Simulation summary

Compound  Symmetry  Case  Functional  Energy in PBEsol above the mixture of its competing phases [meV per atom]
gamma-CuI  F-43m  compare: mixture  PBEsol against the same mixture relaxed again  28